| formula | symmetry | case | theory | remark | result |
|---|---|---|---|---|---|
| Cu2BeSiSe4 | I-42m | beryllium vacancy (V_Be), growth conditions most conducive to defect formation | r²SCAN with HSE06 band edges | further charges may be stable | defect formation energy of the -2 charge state for EF at the valence band edge 1.66 eV |
| PbNpO2(TeO3)2 | C2/m | - | HSE06 hybrid DFT | - | computed energy band gap 3.02 eV |
| Ra3Si6O12N2 | P-3 | - | r2SCAN meta-GGA | - | formation energy -2.90 eV per atom |
| Au2InGa3 | P-4m2 | - | r2SCAN meta-GGA | - | Au 5d electron count per atom (filled states) 9.5; Au 5d-band center vs. EF (occupied states) -5.61 eV; In 5s electron count per atom (filled states) 1.1; In 5s-band center vs. EF (occupied states) -5.83 eV; In 5p electron count per atom (filled states) 2.0; In 5p-band center vs. EF (occupied states) -4.04 eV |
| InGa7Te3Se5 | P3m1 | (0001) in-plane biaxial strain of +3%, no out-of-plane cell relaxation | GW (G0W0@r²SCAN) | - | computed energy band gap 0.91 eV |
| SrPbGe2O6 | Fm-3m | +0.75% uniaxial strain along [111] | DFT-LDA | - | computed energy band gap 0.00 eV |
| CsBa2Ti2F11 | I-4m2 | - | r²SCAN+U | - | net magnetic moment μ 0.12 μB per atom |
| Ca2LuWO6 | C2/m | - | HSE06 hybrid DFT | - | computed energy band gap 1.45 eV |